Simulation summary

With G0W0@r²SCAN, we obtain for InSe2 [C2/m, No. 12] an electrons' onset of fast impact ionisation by G0W0 of 4.6 eV, a theoretical band gap by G0W0, as the ionisation rates use it of 1.02 eV, a holes' onset of fast impact ionisation by G0W0 of 3.1 eV and a lifetime of electrons 15 eV above the conduction bottom by G0W0 of 0.58 fs.